Within r2SCAN, Ti3Mn4Al (space group Im-3m) is found to have a cell volume V (Z = 2) of 217.6 Å³.
Within r2SCAN, Sr4CuO5 (space group Cmcm) is found to have a unit-cell volume (Z = 4) of 643.2 Å³.
ScAlCO (space group P63mc) was studied in HSE06, where its conventional cell volume (Z = 2) equals 92.32 Å³.
Within r2SCAN, Be3ScN3 (space group P63/mmc) is found to have a volume of the unit cell (Z = 2) of 113.7 Å³.
Within r2SCAN+U, YCuO3 (space group Pbcm) is found to have a conventional cell volume (20 atoms) of 241.6 Å³.
K2HgO2 (space group I4/mmm) was studied in HSE06, where its unit-cell volume (Z = 2) equals 218.1 Å³.
NbRu (space group R-3m) was studied in PET-MAD-S 1.6 (machine-learned potential) (remark: doubtful: it relaxed to a cell whose proportions differ from the given one's by over 8%), where its volume of the unit cell (hexagonal axes) equals 96.67 Å³, its number of formula units Z equals 3 and its volume per atom equals 16.11 Å³.
Pb2CdSSe2 (space group Imm2) was studied in vdW-DF, where its volume of the unit cell equals 341.7 Å³, its number of atoms in the cell equals 12 and its volume per atom equals 28.47 Å³.
Cs6Co2O5 (space group P42/mnm) was studied in PBE+U, where its unit cell volume equals 683.5 Å³ and its number of formula units Z equals 2.
Within WC, NaAlO2 (space group P63/mmc) is found to have a unit cell volume of 90.88 Å³ and a number of atoms in the cell of 8.
In3GaAs4 (space group P3m1) was studied in MACE-MPA-0 (machine-learned potential), where its unit-cell volume equals 226.9 Å³ and its number of formula units Z equals 1.
AlLa2Y (space group I-4m2) was studied in HSE06, where its volume of the conventional unit cell equals 241.2 Å³ and its number of formula units Z equals 2.
Within r2SCAN, Re7CN2 (space group P-6m2) is found to have a unit cell volume of 117.6 Å³ and a number of formula units Z of 1.
alpha-Mg3Bi2 (space group P-3m1) was studied in r2SCAN+rVV10, where its unit cell volume equals 137.4 Å³ and its number of formula units Z equals 1.
Sn2HfRuO6 (space group C2/m) was studied in PBE, where its volume of the conventional unit cell (Z = 2) equals 264.6 Å³ and its volume per atom equals 13.23 Å³.
Y4Sb3P (space group Pm-3m) was studied in PET-OMAD-S (machine-learned potential), where its unit cell volume equals 216.1 Å³, its number of formula units Z equals 1 and its volume per atom equals 27.01 Å³.